We ran r2SCAN meta-GGA on amorphous IGTO (In:Sn:Ga = 58:33:9) (remark: a learned potential made the glass) and found that its static dielectric constant is 16.284. We ran r2SCAN meta-GGA on amorphous HfSiAlON (29.3 at.% Hf, 6.2 at.% Si, 3.5 at.% Al, 30.5 at.% O and 30.5 at.% N) (remark: a learned potential made the glass) and found that its static dielectric constant is 19.7. We ran r2SCAN meta-GGA on amorphous Ti41W24Nb19Zn16 oxide (remark: a learned potential made the glass) and found that its static dielectric constant is 20.856. We ran r2SCAN meta-GGA on amorphous SiBON (25.5 at.% Si, 16.3 at.% B, 23.9 at.% O and 34.4 at.% N) (remark: a learned potential made the glass) and found that its static dielectric constant is 5.503. We ran r2SCAN meta-GGA on amorphous Se-Ge-Te (31 at.% Ge and 16 at.% Te, balance Se) (remark: a learned potential made the glass) and found that its static dielectric constant is 13.262. We ran r2SCAN meta-GGA on amorphous Ga71Al21Zn8 oxide (remark: a learned potential made the glass) and found that its static dielectric constant is 10.978.